Calculated properties

rhombohedral NiMn2SnO6 (space group R3, rhombohedral) / PBE / cell volume V (hexagonal axes): 324.4 Å³ / number of atoms in the cell: 30 / volume per atom: 10.81 Å³
hexagonal CsMgBr3 (space group P63/mmc, hexagonal) / r2SCAN+rVV10 / cell volume V (10 atoms): 318.3 Å³
rhombohedral Sr3Au8Bi (space group R3m, rhombohedral) / r2SCAN / cell volume V (hexagonal axes, 36 atoms): 813.2 Å³ / volume per atom: 22.59 Å³
wurtzite MgO (space group P63mc, hexagonal) / PBE / cell volume V: 48.77 Å³ / number of atoms in the cell: 4
NbTiSiGe (space group Pmmm) / PBE / cell volume V: 63.97 Å³ / number of formula units Z: 1
orthorhombic Ra3SrO4 (space group Cmmm, orthorhombic) / PBEsol / cell volume V: 340.8 Å³ / number of formula units Z: 2
orthorhombic SiSn (space group Imm2, orthorhombic) / r2SCAN / cell volume V: 228.6 Å³ / number of formula units Z: 4
rhombohedral Li16Ta2N8O (space group R-3, rhombohedral) / PBEsol / cell volume V (hexagonal axes, 81 atoms): 770.6 Å³